Crystal & Theory & Remark & Result \\
\hline
chalcopyrite AgAlTe2(101) on a cubic AlP(110) substrate & r2SCAN+rVV10 with HSE06 band edges & - & valence band offset (AgAlTe2 relative to AlP) 0.633 eV; conduction band offset (AgAlTe2 relative to AlP) 0.330 eV \\
chalcopyrite AgGaTe2(103) on a chalcopyrite CuInTe2(103) substrate, fit 2 & HSE06 hybrid DFT & not checked against measurements & valence band offset (AgGaTe2 relative to CuInTe2) -0.20 eV; conduction band offset (AgGaTe2 relative to CuInTe2) 0.04 eV \\
tetragonal CuInSe2(101) on a β-SiB3(010) substrate & r2SCAN+rVV10 with HSE06 band edges & - & valence band offset (CuInSe2 relative to SiB3) 0.304 eV; conduction band offset (CuInSe2 relative to SiB3) -1.14 eV \\
trigonal MgCl2(0001) on a tetragonal ZrO2(101) substrate & r2SCAN+rVV10 with HSE06 band edges & - & valence band offset (MgCl2 relative to ZrO2) -1.33 eV; conduction band offset (MgCl2 relative to ZrO2) -0.0166 eV \\
Pnma TaVO5(010) on Fd-3m Ge(111) & r2SCAN+rVV10 with HSE06 band edges & - & valence band offset (TaVO5 relative to Ge) -3.70 eV; conduction band offset (TaVO5 relative to Ge) -0.877 eV \\
cubic CdTe(100) on a chalcopyrite AgInTe2(001) substrate, fit 2 & r2SCAN+rVV10 with dielectric-dependent hybrid r2SCAN band edges & not checked against measurements & valence band offset (CdTe relative to AgInTe2) -0.46 eV; conduction band offset (CdTe relative to AgInTe2) 0.23 eV \\
cubic ZnS(110) on an orthorhombic Sn2S3(101) substrate & r2SCAN+rVV10 with HSE06 band edges & - & valence band offset (ZnS relative to Sn2S3) -1.08 eV; conduction band offset (ZnS relative to Sn2S3) 1.10 eV \\
F-43m AlP(100) on P4/nmm CaHCl(001) & r2SCAN+rVV10 with HSE06 band edges & - & valence band offset (AlP relative to CaHCl) 2.09 eV; conduction band offset (AlP relative to CaHCl) -0.57 eV \\